Calculated properties

Crystal	Space group	Theory	Optical dielectric constant (real part, 633 nm)	Imaginary part of the dielectric function at 633 nm
Y4PdSe2S	P2/m	r2SCAN meta-GGA	1.3	7.3
HfIrCu intermetallic	Cmcm	r2SCAN meta-GGA	-2.5	20
cobalt nickel zinc nitride CoNi2ZnN	P4/mmm	r2SCAN meta-GGA	2.0	13
Zr2ZnIn5 intermetallic	Pbam	r2SCAN meta-GGA	9.1	23
Ti2Pd2Cu2InGa	P-4m2	r2SCAN meta-GGA	3.5	14
LaRuAl intermetallic	Pnma	r2SCAN meta-GGA	-2.5	25
Au2ZnGa intermetallic	C2/c	r2SCAN meta-GGA	-25	24
colusite Cu13Ge3WS16	-	r2SCAN meta-GGA	9.7	6.5
Nb6Mo5Ga intermetallic	Immm	r2SCAN meta-GGA	-3.2	33
CaPdZnGa2 intermetallic	I-4m2	r2SCAN meta-GGA	-11	11
Ti2TaZn intermetallic	P4/mmm	r2SCAN meta-GGA	6.4	21
YCuBN	P4/nmm	r2SCAN meta-GGA	-4.1	5.5